Simulation summary

When wadeite-type K$_2$SnSi$_3$O$_9$ is calculated with DFT (r2SCAN), the elastic modulus c$_{11}$ is 137 GPa, the elastic modulus c$_{12}$ is 31.7 GPa, the elastic modulus c$_{13}$ is 51.0 GPa, the elastic modulus c$_{33}$ is 182 GPa and the elastic modulus c$_{44}$ is 35.3 GPa.

When Ga$_8$SbAs$_7$ in F$\bar{4}$3m is calculated with r2SCAN + SOC (remark: The undoped crystal's own electrons and holes change the coefficient by 10 μV/K or more up to 10¹⁸ per cm³ at 600 K and up to 10¹⁹ at 900 K, and the second set's often at heavier doping and lower temperature too. Those values, of which some even have their sign reversed, hang on the gap, and on giving electrons and holes the same relaxation time. r2SCAN usually makes a gap too narrow. HSE06 gives these bands a gap of 0.83 eV), the intrinsic thermopower at room temperature with a scattering rate proportional to the density of states is -669 μV/K, the intrinsic thermopower at 600 K with a scattering rate proportional to the density of states is -322 μV/K and the intrinsic thermopower at 900 K with a scattering rate proportional to the density of states is -210 μV/K.

When a GaGeTe/phosphorene van der Waals heterostructure is calculated with r2SCAN+rVV10 with HSE06 band edges (remark: this method failed a lab check: barrier for holes), the valence band discontinuity ΔE$_v$ (positive if higher in phosphorene) is 0.005 eV.

When Zr$_2$RhGa$_2$ in C2/m is calculated with DFT (r2SCAN), the bandwidth of hyperbolic dispersion is 0.00 eV and the interband ε$_2$ averaged over 800–2500 nm is 38.

We ran r2SCAN+rVV10 with HSE06 band edges on rhombohedral RbSmO$_2$(0001) covered by ilmenite-type CaSnO$_3$(01$\bar{1}$2) (remark: 4f levels left out) and found that its valence band discontinuity ΔE$_v$ (positive if higher in CaSnO$_3$) is -3.78 eV and its conduction band discontinuity ΔE$_c$ (positive if higher in CaSnO$_3$) is -3.86 eV.

When Li$_2$NpF$_8$ in I4/mmm is calculated with DFT (r2SCAN), the m$_e$* is 22.00 m_0.

When tetragonal BaTe$_2$(100) covered by cubic BeS(110), fit 2 is calculated with r2SCAN+rVV10, the W$_{sep}$ is 0.331 J m-2, the minimum interfacial distance is 2.53 Å and the interface dipole potential step ΔV is -0.282 eV.

We ran DFT (r2SCAN) on La2ScInO in P4/mmm and found that its DOS at E$_F$ is 0.78 per eV per atom.